monoclinic Al₄InGaSe₆ (Cm, #8); rev-vdW-DF2; cell volume (24 atoms): 619.1 Å³; volume per atom: 25.80 Å³
hexagonal AlB₅P₆ (P6̄m2, #187); PBE+D3(BJ); cell volume: 206.7 Å³; number of atoms in the cell: 12
Rh2IrSb3Te3 (P21); DFT (r2SCAN); cell volume: 407.5 Å³; number of formula units Z: 2
monoclinic YN₂ (C2/c, #15); r2SCAN+SOC; cell volume: 150.8 Å³; number of atoms in the cell: 12
Li2O (Fm-3m); DFT (PBEsol); cell volume: 96.00 Å³; number of atoms in the cell: 12
trigonal RuNi (P3m1, #156); DFT (r2SCAN); cell volume: 73.33 Å³; number of formula units Z: 3
tetragonal Hf₂OsZn (P4/mmm, #123); DFT (r2SCAN); cell volume: 69.52 Å³; number of formula units Z: 1; volume per atom: 17.38 Å³
tetragonal TiCo₂Ni (P4/mmm, #123); DFT (PBEsol); cell volume: 44.72 Å³; number of formula units Z: 1; volume per atom: 11.18 Å³
ilmenite-type ZnTiO3 (R-3); DFT (r2SCAN); cell volume (hexagonal axes, Z = 6): 309.3 Å³
tetragonal Hf₃Pt₂Au (P4/mmm, #123); hybrid DFT (HSE06); cell volume: 112.5 Å³; number of formula units Z: 1; volume per atom: 18.75 Å³
tetragonal ZrTl₂ (I4₁/amd, #141); DFT (r2SCAN); cell volume (24 atoms): 566.3 Å³
wolframite InNbO₄; DFT (LDA); cell volume: 140.5 Å³; number of atoms in the cell: 12